formula & space group & theory & result \\
\hline
PdSi & P2$_{1}$3, no. 198 & MACE-MPA-0 (machine-learned potential) & unit cell volume (8 atoms) 113.2 Å³; volume per atom 14.15 Å³ \\
LaAgOS & P4/nmm, no. 129 & r2SCAN & unit cell volume 150.6 Å³; number of formula units Z 2 \\
Be$_{2}$Hg$_{2}$SeS$_{3}$ & Pm, no. 6 & r2SCAN & unit cell volume 161.5 Å³; number of atoms in the cell 8 \\
Zr$_{2}$TiO$_{3}$S$_{3}$ & P31m, no. 157 & r2SCAN+D4 & unit cell volume 147.7 Å³; number of atoms in the cell 9; volume per atom 16.41 Å³ \\